{"compound": "Nb2CN", "space_group": "R-3m", "method": "DFT (PBEsol)", "cell volume (hexagonal axes) [Å³]": 129.9, "number of atoms in the cell": 12}
{"compound": "karelianite (vanadium sesquioxide)", "method": "MACE-MPA-0 (machine-learned potential)", "unit-cell volume (hexagonal axes) [Å³]": 319.5, "number of atoms in the cell": 30}
{"compound": "AlNb4", "space_group": "C2/m", "method": "SG4", "conventional cell volume (Z = 2) [Å³]": 172.1}
{"compound": "CsTa4Te8", "space_group": "P-6m2", "method": "r2SCAN+rVV10", "unit-cell volume [Å³]": 467.4, "number of atoms in the cell": 13, "volume per atom [Å³]": 35.95}
{"compound": "Fe2Co3Si", "space_group": "P-3m1", "method": "DFT (r2SCAN)", "unit cell volume (Z = 1) [Å³]": 66.96, "volume per atom [Å³]": 11.16}
{"compound": "Zn2SnSiAs4", "space_group": "I-4", "method": "MACE-MPA-0 (machine-learned potential)", "unit-cell volume [Å³]": 387.3, "number of formula units Z": 2}
{"compound": "Mn4RuPt3", "space_group": "I4/mmm", "method": "DFT (PBE)", "conventional cell volume (Z = 2) [Å³]": 226.1, "volume per atom [Å³]": 14.13}
{"compound": "Hf4CN2", "space_group": "P-1", "method": "MACE-MPA-0 (machine-learned potential)", "cell volume [Å³]": 95.28, "number of atoms in the cell": 7}